Within BEEF-vdW, YIr2In (P6_3/mmc) (constrained to the YNi2In lattice) is found to have a DOS within ~0.2 eV of E_F of 1.166 states/eV per atom.
Within hybrid DFT (HSE06), MgAg4Sn (F-43m) is found to have a ν_H of 0.302, a longitudinal wave speed c_L in a polycrystal of 3.839 km/s, a speed of sound (shear waves, polycrystal) of 2.046 km/s and a Debye temperature (elastic) of 251.2 K.
Within r2SCAN+rVV10 with HSE06 band edges, lead (111)/monolayer tin monosulfide (remark: this method failed a lab check: a barrier's change between two contacts, against spectra) is found to have an electron Schottky barrier of 0.751 eV and a hole Schottky barrier of 1.387 eV.
Within DFT (r2SCAN), Sr4Mg3F14 (P-62m) (remark: signs depend on the cell's orientation) is found to have a bare electronic contribution to r11 of 0.03 pm/V.
Within DFT (r2SCAN), GdOsB2 (Pnma) is found to have an electric field gradient V_zz at Gd of 8.02 ×10²¹ V/m², a gadolinium electric field gradient (EFG) asymmetry parameter of 0.14, a magnitude of e²qQ/h at the Gd site of 246 MHz, a highest pure quadrupole resonance frequency of gadolinium of 124 MHz and a boron electric field gradient (EFG) asymmetry parameter of 0.89.
The Zn 2p3/2 core level of ZnV2O4 (I41/a) was studied in hybrid DFT (HSE06), where its E_B measured from E_VBM equals 1017.68 eV.
Within DFT (PBEsol), the (10-10) surface of NbMo2 (P-3m1) (11.6 Å film) is found to have an E_vac − E_F of 3.99 eV.
Within DFT (r2SCAN), YZnAsO (P4/nmm) is found to have a ratio of bulk to shear moduli (K/G) of 2.13, a longitudinal speed of sound of 4.77 km/s, a transverse wave speed c_T of 2.56 km/s, a mean sound speed of 2.86 km/s, a θ_Debye of 330 K and a glass limit of κ_lat of 0.83 W/mK.
Within HISS, Y3AlO (Pm-3m) is found to have a ν_H of 0.243, a longitudinal wave speed c_L in a polycrystal of 5.830 km/s, a speed of sound (shear waves, polycrystal) of 3.396 km/s and a Debye temperature (elastic) of 407.0 K.
WAl5 (R32) (-1% (10-10) biaxial strain) was studied in r2SCAN+SOC, where its volume per atom equals 14.9 Å³/atom.
Sc4As3Se (Pm-3m) was studied in DFT (r2SCAN), where its a equals 5.473 Å, its D_calc equals 4.898 g/cm^3 and its ⟨d_NN⟩ equals 2.736 Å.
La2AuZn5 (Cmcm) was studied in DFT (r2SCAN), where its N(E_F) including spin-orbit coupling equals 0.61 per eV per atom.